Task: estimate the DFT (LDA) result for Zr$_{2}$MoGe$_{2}$ (zirconium molybdenum germanide) in P4/mbm, #127.
Answer: volume of the unit cell 170.2 Å³, number of atoms in the cell 10 and volume per atom 17.02 Å³

Q: What does DFT-PBEsol give for Mo$_{3}$CrN$_{4}$ (molybdenum chromium nitride) in P-3m1, #164?
A: The cell volume (8 atoms) is 74.58 Å³.

Task: estimate the PET-MAD (a learned potential that was trained on r2SCAN), at its own relaxed structure and not DFT's result for C15 ScIr$_{2}$ in Fd-3m, #227.
Answer: unit cell volume (24 atoms) 398.2 Å³ and volume per atom 16.59 Å³

Task: estimate the DFT (LDA) result for Zr$_{2}$PtIrSi$_{2}$ (zirconium platinum iridium silicide) in Pmn2$_{1}$, #31.
Answer: unit cell volume (12 atoms) 187.2 Å³ and volume per atom 15.60 Å³